When non-crystalline Ge39Te33Se28 is calculated with r2SCAN+rVV10 (remark: a learned potential made the glass), the average Z*(Ge) is 2.18 e, the average Z*(Se) is -1.83 e and the average Z*(Te) is -1.02 e.
When non-crystalline Te83Si17 is calculated with r2SCAN+rVV10 (remark: a learned potential made the glass), the average Z*(Si) is 2.00 e and the average Z*(Te) is -0.41 e.
When non-crystalline Hf0.51Y0.28Al0.21O0.75N0.67 is calculated with r2SCAN+rVV10 (remark: a learned potential made the glass), the average Z*(Al) is 2.74 e, the average Z*(Hf) is 4.57 e, the average Z*(N) is -3.08 e, the average Z*(O) is -2.54 e and the average Z*(Y) is 3.81 e.
When non-crystalline Se87P13 is calculated with r2SCAN+rVV10 (remark: a learned potential made the glass), the average Z*(P) is 1.57 e and the average Z*(Se) is -0.24 e.
We ran r2SCAN+rVV10 on non-crystalline N42Si58 (ρ = 2.467 g/cm³) (remark: a learned potential made the glass) and found that its average Z*(N) is -2.92 e and its average Z*(Si) is 2.11 e.